DFT results

Crystal	Symmetry	Method	Energy above hull [meV/atom]	Cohesive energy [eV/atom]	States at Fermi level [per eV per atom]	Unenhanced Sommerfeld coefficient [mJ/(mol K²)]	Density [g/cm³]
LaZn2Al	Cmcm	r2SCAN	37	3.05	0.28	2.64	5.97